We ran hybrid DFT (HSE06) on Ag1 Ba1 Cu1 Si1 Te4 (P31, trigonal) (temperature: 400) and found that its lattice thermal conductivity along c at 400 K by the Boltzmann equation in HSE06 is 0.43 W/(m K).